Calculations on Cd2Zn2S3Te in P3m1 with Stillinger-Weber (force field) yield a cell volume V of 193.6 Å³ and a number of atoms in the cell of 8.

Calculations on Zn4STe3 in Pmm2, orthorhombic with DFT-PBEsol yield a volume of the unit cell of 204.4 Å³ and a number of formula units Z of 1.

With optB88-vdW, we obtain for Ti3Sn in Pm-3m, cubic a cell volume of 71.46 Å³ and a number of atoms in the cell of 4.

Calculations on La3SnN2 in Pmmn, orthorhombic with DFT (r2SCAN) yield a volume of the unit cell of 305.2 Å³ and a number of formula units Z of 2.

With DFT (r2SCAN), we obtain for Y4Mg3Ru2 in P2/m, monoclinic a volume of the conventional unit cell (9 atoms) of 225.5 Å³.

Calculations on Ag9InSn2 in P-6m2, hexagonal with optB88-vdW yield a unit-cell volume (Z = 1) of 239.9 Å³.

With GFN1-xTB (tight binding), we obtain for Sn3Ge2Si7 in P3m1, trigonal a unit-cell volume of 296.0 Å³ and a number of atoms in the cell of 12.

Calculations on Ta2MnAu9 in P4/mmm, tetragonal with DFT (r2SCAN) yield a unit cell volume (12 atoms) of 211.1 Å³.

With DFT (LDA), we obtain for 2H-PbI2 a unit-cell volume (Z = 1) of 118.3 Å³.

Calculations on CaMoN2 in P63/mmc, hexagonal with DFT (r2SCAN) yield a cell volume of 89.76 Å³, a number of atoms in the cell of 8 and a volume per atom of 11.22 Å³.

With DFT-PBEsol, we obtain for RaAs2O6 in P-31m, trigonal a unit cell volume of 126.0 Å³ and a number of formula units Z of 1.

Calculations on Hf2ZrNiSi4 in Pm with DFT-PBEsol yield a volume of the conventional unit cell (8 atoms) of 127.3 Å³.

Calculations on VMoF6 in R-3, rhombohedral with HISS yield a cell volume V (hexagonal axes) of 341.3 Å³ and a number of formula units Z of 3.

Calculations on ordered Ta0.5Nb0.5Sb in Imm2, orthorhombic with DFT-PBEsol yield a conventional cell volume of 165.4 Å³ and a number of atoms in the cell of 8.

With r²SCAN+D3(BJ), we obtain for IrRhAl2 in Cmme, orthorhombic a cell volume V (16 atoms) of 218.4 Å³ and a volume per atom of 13.65 Å³.

Calculations on rocksalt CdSe with DFT-PBEsol yield a cell volume V of 178.4 Å³ and a number of atoms in the cell of 8.